Computed values

According to r2SCAN, InAl2CrS6 [C2/c] has a B/G of 2.03, a longitudinal wave speed c$_L$ of 6.22 km s⁻¹, a transverse wave speed c$_T$ of 3.39 km s⁻¹, a mean sound velocity v$_m$ of 3.78 km s⁻¹, a Debye temperature θ$_D$ of 414 K and a theoretical minimum κ$_L$ of 0.98 W/mK. At the r²SCAN+U level, titanium(III) metaphosphate [Cc] shows a B/G of 1.26, a longitudinal wave speed c$_L$ of 6.04 km s⁻¹, a transverse wave speed c$_T$ of 3.75 km s⁻¹, a mean sound velocity v$_m$ of 4.14 km s⁻¹, a Debye temperature θ$_D$ of 528 K and a theoretical minimum κ$_L$ of 1.4 W/mK. According to r²SCAN+U, cobalt borate phosphate [Cm] has a B/G of 2.35, a longitudinal wave speed c$_L$ of 6.40 km s⁻¹, a transverse wave speed c$_T$ of 3.34 km s⁻¹, a mean sound velocity v$_m$ of 3.73 km s⁻¹, a Debye temperature θ$_D$ of 499 K and a theoretical minimum κ$_L$ of 1.5 W/mK. At the r2SCAN level, La2Ni8P [Amm2] (remark: metallic, and in good metals electrons carry most of the heat) shows a B/G of 2.61, a longitudinal wave speed c$_L$ of 5.13 km s⁻¹, a transverse wave speed c$_T$ of 2.58 km s⁻¹, a mean sound velocity v$_m$ of 2.90 km s⁻¹, a Debye temperature θ$_D$ of 354 K and a theoretical minimum κ$_L$ of 0.97 W/mK. At the r2SCAN level, Cu$_8$Zn$_2$Ga [C2/m] (remark: metallic, and in good metals electrons carry most of the heat) shows a B/G of 3.28, a longitudinal wave speed c$_L$ of 4.82 km s⁻¹, a transverse wave speed c$_T$ of 2.25 km s⁻¹, a mean sound velocity v$_m$ of 2.53 km s⁻¹, a Debye temperature θ$_D$ of 328 K and a theoretical minimum κ$_L$ of 0.99 W/mK. At the r2SCAN level, Ti2MnCo [Fm-3m] (remark: metallic, and in good metals electrons carry most of the heat) shows a B/G of 1.91, a longitudinal wave speed c$_L$ of 6.84 km s⁻¹, a transverse wave speed c$_T$ of 3.80 km s⁻¹, a mean sound velocity v$_m$ of 4.24 km s⁻¹, a Debye temperature θ$_D$ of 538 K and a theoretical minimum κ$_L$ of 1.5 W/mK. According to r2SCAN, Ba$_6$IrAg [P-31c] (remark: metallic, and in good metals electrons carry most of the heat) has a B/G of 1.94, a longitudinal wave speed c$_L$ of 2.09 km s⁻¹, a transverse wave speed c$_T$ of 1.16 km s⁻¹, a mean sound velocity v$_m$ of 1.29 km s⁻¹, a Debye temperature θ$_D$ of 103 K and a theoretical minimum κ$_L$ of 0.18 W/mK. According to r2SCAN, B$_2$AsP [P-4m2] has a B/G of 1.01, a longitudinal wave speed c$_L$ of 9.28 km s⁻¹, a transverse wave speed c$_T$ of 6.06 km s⁻¹, a mean sound velocity v$_m$ of 6.64 km s⁻¹, a Debye temperature θ$_D$ of 849 K and a theoretical minimum κ$_L$ of 2.2 W/mK.